Simulation summary

rhombohedral Mg₂SiGeSe₆ [R3, #146]; SevenNet-0 (machine-learned potential); cell volume (hexagonal axes): 673.1 Å³; number of formula units Z: 3